[r2SCAN meta-GGA] MnAu3In (space group P21/m): formation energy per atom = -0.21 eV/atom
[r2SCAN meta-GGA] Cu3InO6(021) surface (space group Cmmm): surface energy = 0.87 J m⁻²
[r2SCAN meta-GGA] NaLiU2S5 (space group I4/m): formation energy per atom = -1.67 eV/atom
[r2SCAN shifted to the HSE06 gap + SOC] Cs2PbGeO4 (space group Pmmn): photon energy hν at the 1 per micron onset of direct absorption = 4.10 eV, theoretical optical absorption onset relative to Eg = 0.32 eV, photon energy hν at the 10 per micron onset of direct absorption = 4.22 eV, optical absorption coefficient for vertical transitions at a wavelength of 589 nm = 0.00 per μm, ideal solar cell efficiency η (thickness L = 0.5 μm, direct absorption) = 0.0 %
[r2SCAN meta-GGA] orthorhombic ZnGeN2: N rms displacement ⟨u²⟩^(1/2) per Cartesian component at 0 K = 4.9 pm, N rms displacement ⟨u²⟩^(1/2) per Cartesian component at room temperature = 6.3 pm, Zn rms displacement ⟨u²⟩^(1/2) per Cartesian component at 0 K = 4.0 pm, Zn rms displacement ⟨u²⟩^(1/2) per Cartesian component at room temperature = 6.9 pm, Ge rms displacement ⟨u²⟩^(1/2) per Cartesian component at 0 K = 3.3 pm, Ge rms displacement ⟨u²⟩^(1/2) per Cartesian component at room temperature = 5.4 pm
[HSE06 hybrid DFT] Cu2SiSeS2 (space group Imm2), (010) surface, ending in Cu over S, from the bulk band edges: surface EA = 3.98 eV
[HSE06 hybrid DFT] C5Cl3MnO5Sn (space group P21/c), -1% biaxial strain in the (001) plane: CBM effective mass = 1.71 m_e
[r2SCAN+rVV10] Ag2ScCl5 (space group Cmcm): minimum scandium–chlorine bond distance d_min = 2.40 Å, minimum silver–chlorine bond distance d_min = 2.61 Å